Computed values

With r²SCAN, we obtain for hexagonal Cu3 Ir1 (#194) a unit cell volume of 98.01 Å³ and a number of formula units Z of 2.
With r²SCAN, we obtain for tetragonal La1 Mg2 Pd1 Si1 (#139) a cell volume (Z = 4) of 421.4 Å³.
Calculations on trigonal Ag3 O4 Sb1 (#164) with r²SCAN yield a cell volume (16 atoms) of 254.2 Å³.
With r2SCAN+rVV10, we obtain for tetragonal Ga1 Sb1 Sn2 (#113) a unit-cell volume of 506.4 Å³, a number of atoms in the cell of 16 and a volume per atom of 31.65 Å³.
With rev-vdW-DF2, we obtain for SnGe3SSe3 (Pm) a volume of the unit cell of 190.9 Å³, a number of formula units Z of 1 and a volume per atom of 23.86 Å³.
Calculations on orthorhombic Bi3 Cs3 Mg1 Sr2 (#67) with r2SCAN+rVV10 yield a conventional cell volume of 1629 Å³ and a number of atoms in the cell of 36.
With r²SCAN, we obtain for tetragonal Al2 Cu1 Sc1 (#123) a cell volume V (4 atoms) of 63.84 Å³.
With r²SCAN, we obtain for hexagonal Al1 Sb2 Sc6 (#189) a volume of the unit cell (9 atoms) of 209.8 Å³ and a volume per atom of 23.31 Å³.
Calculations on tetragonal Ba1 In2 Rh1 Zn1 (#123) with r²SCAN yield a volume of the conventional unit cell of 131.0 Å³, a number of atoms in the cell of 5 and a volume per atom of 26.20 Å³.
Calculations on hexagonal La1 Mg3 (#194) with PET-MAD-S 1.6 (machine-learned potential) yield a conventional cell volume of 218.2 Å³, a number of formula units Z of 2 and a volume per atom of 27.27 Å³.
With PBEsol, we obtain for MgCd2Te3 (Cmc21) a cell volume V of 813.8 Å³ and a number of atoms in the cell of 24.
With r²SCAN, we obtain for tetragonal Al3 P2 Sb1 (#115) a unit cell volume of 278.7 Å³ and a number of atoms in the cell of 12.